DFT results

With r²SCAN+rVV10, we obtain for Sr3AsN in Pnma a heat capacity at 50 K and constant volume of 47.5 J/(mol K), a heat capacity at 100 K and constant volume of 84.0 J/(mol K), a heat capacity at 200 K and constant volume of 109.0 J/(mol K), a heat capacity at 298 K and constant volume of 117.0 J/(mol K), a heat capacity at 600 K and constant volume of 122.5 J/(mol K) and a heat capacity at 1000 K and constant volume of 124.0 J/(mol K).